Simulation summary

Compound & Symmetry & Method & Remark & Result \\
\hline
Zr$_5$CN$_4$ & P-6m2, No. 187 & DFT (r2SCAN) & - & conventional cell volume 125.8 Å³; number of atoms in the cell 10 \\
K$_6$CSe & P-6m2, No. 187 & MACE-MPA-0 (machine-learned potential) & doubtful: it relaxed to a cell whose proportions differ from the given one's by over 8% & conventional cell volume 299.7 Å³; number of formula units Z 1; volume per atom 37.47 Å³ \\
ordered Na$_{0.5}$Li$_{0.5}$BiO$_3$ & R3, No. 146 & DFT (r2SCAN) & - & conventional cell volume (hexagonal axes) 374.1 Å³; number of atoms in the cell 30 \\
Sn$_2$Pt$_5$Pd & I4/mmm, No. 139 & optB88-vdW & - & conventional cell volume 267.9 Å³; number of formula units Z 2; volume per atom 16.74 Å³ \\
Ga$_3$In$_2$Ti$_3$ & P-6m2, No. 187 & PET-OMat-S (machine-learned potential) & - & conventional cell volume 148.8 Å³; number of atoms in the cell 8; volume per atom 18.60 Å³ \\
ZrAu$_2$Pt$_2$O$_5$ & R3m, No. 160 & DFT (r2SCAN) & - & conventional cell volume (hexagonal axes) 422.7 Å³; number of atoms in the cell 30 \\
Cd2Al6Se2S9 & P1 & DFT (r2SCAN) & - & conventional cell volume (19 atoms) 439.7 Å³ \\
Pd$_2$InTlF$_6$ & Fm-3m, No. 225 & DFT-PBEsol & - & conventional cell volume 614.6 Å³; number of formula units Z 4 \\
Mg$_3$K$_4$Cl$_{10}$ & I4/mmm, No. 139 & r2SCAN+rVV10 & - & conventional cell volume (Z = 2) 851.7 Å³; volume per atom 25.05 Å³ \\
VPd14Al & P4/mmm & DFT (r2SCAN) & - & conventional cell volume 235.2 Å³; number of atoms in the cell 16 \\
NbBr$_2$Cl$_2$ & Immm, No. 71 & r2SCAN+rVV10 & - & conventional cell volume (20 atoms) 533.4 Å³; volume per atom 26.67 Å³ \\
MgLi$_2$GeTe$_4$ & I-4, No. 82 & DFT (r2SCAN) & - & conventional cell volume (Z = 2) 502.6 Å³ \\